Calculated properties

V5Cr3 (P4/mmm, #123) | r2SCAN meta-GGA | Drude plasma frequency: 6.14 eV | rms band velocity at the Fermi level: 4.31 ×10⁵ m/s | ρ_0λ product: 5.97 ×10⁻¹⁶ Ω m² | ħω_p,min: 5.08 eV | ω_p,max: 6.61 eV | resistivity–mean free path product along the best axis: 5.11 ×10⁻¹⁶ Ω m²
FeNiPt6 (P4/mmm, #123) | r2SCAN meta-GGA | Drude plasma frequency: 5.68 eV | rms band velocity at the Fermi level: 4.42 ×10⁵ m/s | ρ_0λ product: 8.18 ×10⁻¹⁶ Ω m² | ħω_p,min: 5.67 eV | ω_p,max: 5.68 eV | resistivity–mean free path product along the best axis: 8.14 ×10⁻¹⁶ Ω m²
PrCuIn (P-62m, #189) | r2SCAN meta-GGA | Drude plasma frequency: 2.84 eV | rms band velocity at the Fermi level: 3.40 ×10⁵ m/s | ρ_0λ product: 22.3 ×10⁻¹⁶ Ω m² | ħω_p,min: 2.25 eV | ω_p,max: 3.74 eV | resistivity–mean free path product along the best axis: 12.7 ×10⁻¹⁶ Ω m²
Zr3Rh2AuZn3 (P-62m, #189) | r2SCAN meta-GGA | Drude plasma frequency: 3.06 eV | rms band velocity at the Fermi level: 3.09 ×10⁵ m/s | ρ_0λ product: 18.5 ×10⁻¹⁶ Ω m² | ħω_p,min: 2.66 eV | ω_p,max: 3.74 eV | resistivity–mean free path product along the best axis: 13.3 ×10⁻¹⁶ Ω m²
BaSrMgSn (F-43m, #216) | r2SCAN meta-GGA | Drude plasma frequency: 1.99 eV | rms band velocity at the Fermi level: 5.28 ×10⁵ m/s | ρ_0λ product: 72.4 ×10⁻¹⁶ Ω m²
BaIr2In9 (P6/mmm) | r2SCAN meta-GGA | Drude plasma frequency: 2.86 eV | rms band velocity at the Fermi level: 6.91 ×10⁵ m/s | ρ_0λ product: 42.6 ×10⁻¹⁶ Ω m² | ħω_p,min: 2.61 eV | ω_p,max: 3.29 eV | resistivity–mean free path product along the best axis: 33.5 ×10⁻¹⁶ Ω m²
SrRhP (P2_13, #198) | r2SCAN meta-GGA | Drude plasma frequency: 2.43 eV | rms band velocity at the Fermi level: 4.70 ×10⁵ m/s | ρ_0λ product: 39.4 ×10⁻¹⁶ Ω m²
La2RuRh3P4 (P-4m2, #115) | r2SCAN meta-GGA | Drude plasma frequency: 3.51 eV | rms band velocity at the Fermi level: 4.34 ×10⁵ m/s | ρ_0λ product: 18.7 ×10⁻¹⁶ Ω m² | ħω_p,min: 1.77 eV | ω_p,max: 4.11 eV | resistivity–mean free path product along the best axis: 13.7 ×10⁻¹⁶ Ω m²
Hf2CoNi (Fm-3m, #225) | r2SCAN meta-GGA | Drude plasma frequency: 4.21 eV | rms band velocity at the Fermi level: 3.88 ×10⁵ m/s | ρ_0λ product: 11.4 ×10⁻¹⁶ Ω m² | transport spin polarization P_t: 9 %
Tl6PoO12 (R-3, #148) | r2SCAN meta-GGA | Drude plasma frequency: 0.49 eV | rms band velocity at the Fermi level: 2.22 ×10⁵ m/s | ρ_0λ product: 816 ×10⁻¹⁶ Ω m² | ħω_p,min: 0.47 eV | ω_p,max: 0.50 eV | resistivity–mean free path product along the best axis: 751 ×10⁻¹⁶ Ω m²
LaFePdSb2 (P2_1/m, #11) | r2SCAN meta-GGA | Drude plasma frequency: 2.58 eV | rms band velocity at the Fermi level: 3.75 ×10⁵ m/s | ρ_0λ product: 29.2 ×10⁻¹⁶ Ω m² | ħω_p,min: 1.96 eV | ω_p,max: 2.94 eV | resistivity–mean free path product along the best axis: 22.4 ×10⁻¹⁶ Ω m²
LaGaBi2 (P6/mmm) | r2SCAN+rVV10 | Drude plasma frequency: 3.29 eV | rms band velocity at the Fermi level: 6.59 ×10⁵ m/s | ρ_0λ product: 33.3 ×10⁻¹⁶ Ω m² | ħω_p,min: 2.58 eV | ω_p,max: 4.38 eV | resistivity–mean free path product along the best axis: 19.7 ×10⁻¹⁶ Ω m²
Sc3NiAu2Zn3 (P-62m, #189) | r2SCAN meta-GGA | Drude plasma frequency: 4.66 eV | rms band velocity at the Fermi level: 4.70 ×10⁵ m/s | ρ_0λ product: 11.6 ×10⁻¹⁶ Ω m² | ħω_p,min: 4.10 eV | ω_p,max: 5.63 eV | resistivity–mean free path product along the best axis: 7.51 ×10⁻¹⁶ Ω m²
Sr2Cu2Ga (Immm, #71) | r2SCAN meta-GGA | Drude plasma frequency: 3.98 eV | rms band velocity at the Fermi level: 5.10 ×10⁵ m/s | ρ_0λ product: 17.4 ×10⁻¹⁶ Ω m² | ħω_p,min: 2.15 eV | ω_p,max: 5.17 eV | resistivity–mean free path product along the best axis: 11.0 ×10⁻¹⁶ Ω m²
ZrNbAl2 (P4/mmm, #123) | r2SCAN meta-GGA | Drude plasma frequency: 5.59 eV | rms band velocity at the Fermi level: 6.58 ×10⁵ m/s | ρ_0λ product: 10.8 ×10⁻¹⁶ Ω m² | ħω_p,min: 5.56 eV | ω_p,max: 5.66 eV | resistivity–mean free path product along the best axis: 9.89 ×10⁻¹⁶ Ω m²
TaPt9In2 (P4/mmm, #123) | r2SCAN meta-GGA | Drude plasma frequency: 2.78 eV | rms band velocity at the Fermi level: 3.53 ×10⁵ m/s | ρ_0λ product: 24.8 ×10⁻¹⁶ Ω m² | ħω_p,min: 2.74 eV | ω_p,max: 2.81 eV | resistivity–mean free path product along the best axis: 24.2 ×10⁻¹⁶ Ω m²
LaCu2Sn2 (P4/nmm, #129) | r2SCAN meta-GGA | Drude plasma frequency: 4.22 eV | rms band velocity at the Fermi level: 6.34 ×10⁵ m/s | ρ_0λ product: 18.6 ×10⁻¹⁶ Ω m² | ħω_p,min: 3.47 eV | ω_p,max: 4.55 eV | resistivity–mean free path product along the best axis: 16.1 ×10⁻¹⁶ Ω m²
CaAu5Zn (I-4m2, #119) | r2SCAN meta-GGA | Drude plasma frequency: 5.05 eV | rms band velocity at the Fermi level: 7.80 ×10⁵ m/s | ρ_0λ product: 16.1 ×10⁻¹⁶ Ω m² | ħω_p,min: 4.65 eV | ω_p,max: 5.23 eV | resistivity–mean free path product along the best axis: 15.6 ×10⁻¹⁶ Ω m²
PdPtAgAl (P4mm) | r2SCAN meta-GGA | Drude plasma frequency: 7.04 eV | rms band velocity at the Fermi level: 10.7 ×10⁵ m/s | ρ_0λ product: 11.3 ×10⁻¹⁶ Ω m² | ħω_p,min: 6.63 eV | ω_p,max: 7.79 eV | resistivity–mean free path product along the best axis: 9.29 ×10⁻¹⁶ Ω m²
Ra2CaRuO6 (Fm-3m, #225) | r2SCAN meta-GGA | Drude plasma frequency: 0.78 eV | rms band velocity at the Fermi level: 0.92 ×10⁵ m/s | ρ_0λ product: 85.5 ×10⁻¹⁶ Ω m²
Hf4Ag3Au (P4mm) | r2SCAN meta-GGA | Drude plasma frequency: 3.72 eV | rms band velocity at the Fermi level: 4.58 ×10⁵ m/s | ρ_0λ product: 17.9 ×10⁻¹⁶ Ω m² | ħω_p,min: 3.09 eV | ω_p,max: 4.00 eV | resistivity–mean free path product along the best axis: 16.1 ×10⁻¹⁶ Ω m²
Lu5Pd2In4 (Pbam, #55) | r2SCAN meta-GGA | Drude plasma frequency: 3.17 eV | rms band velocity at the Fermi level: 4.19 ×10⁵ m/s | ρ_0λ product: 22.6 ×10⁻¹⁶ Ω m² | ħω_p,min: 1.98 eV | ω_p,max: 4.44 eV | resistivity–mean free path product along the best axis: 13.2 ×10⁻¹⁶ Ω m²
Y3Ru2Pd (P4/mmm, #123) | r2SCAN meta-GGA | Drude plasma frequency: 4.56 eV | rms band velocity at the Fermi level: 6.38 ×10⁵ m/s | ρ_0λ product: 16.2 ×10⁻¹⁶ Ω m² | ħω_p,min: 4.21 eV | ω_p,max: 5.19 eV | resistivity–mean free path product along the best axis: 13.8 ×10⁻¹⁶ Ω m²
ordered Hf3In0.25Al0.75 (P4/mmm, #123) | r2SCAN meta-GGA | Drude plasma frequency: 3.21 eV | rms band velocity at the Fermi level: 3.23 ×10⁵ m/s | ρ_0λ product: 16.3 ×10⁻¹⁶ Ω m² | ħω_p,min: 3.10 eV | ω_p,max: 3.26 eV | resistivity–mean free path product along the best axis: 15.6 ×10⁻¹⁶ Ω m²